compound & symmetry & method & remark & formation energy per atom [eV per atom] & expt. \\
\hline
C6 Hf1 Nb5 & C2/m, no. 12 & PBEsol & - & -0.7 & - \\
Cu2 Na1 Se4 V1 & P-42m, no. 111 & mBEEF & - & -0.7 & - \\
Cu2 Ni1 & C2/m, no. 12 & r2SCAN & - & 0.0 & - \\
Ag2 Au1 Rb1 Se2 & C2/m, no. 12 & r2SCAN & - & -0.5 & - \\
BaTiSi3O9 & P-6c2 & HSE06 & - & -3.1 & - \\
Ti1 V1 Zn4 & P4/mmm, no. 123 & r2SCAN & - & -0.1 & - \\
Cd2 F6 Zn1 & P-3m1, no. 164 & PBEsol & - & -2.1 & - \\
Sn4BiSbTe2 & P2/m & r²SCAN+rVV10 & - & -0.1 & - \\
Ba3 I2 Si1 & Fddd, no. 70 & PBEsol & - & -1.3 & - \\
YPd6Sb & P4/mmm & OFR2 & doubtful: it includes the strain energy of another functional's geometry & -0.6 & - \\
Au1 Br4 K5 & C2/m, no. 12 & r²SCAN+rVV10 & - & -1.6 & - \\
Am1 Ni4 O8 & C2/m, no. 12 & r²SCAN+U & - & -1.4 & - \\
Al1 H3 & R-3c, no. 167 & r2SCAN & - & -0.1 & formation enthalpy = -2.75 kcal/mol, or -0.0298 eV/atom (hexagonal, 298 K) \\
Hf3 O5 & P21/m, no. 11 & r2SCAN & - & -3.5 & - \\
Ca2PdP2 & C2/m & r2SCAN & - & -1.1 & - \\
Au8 In1 Sn2 & C2/m, no. 12 & TM & - & -0.1 & - \\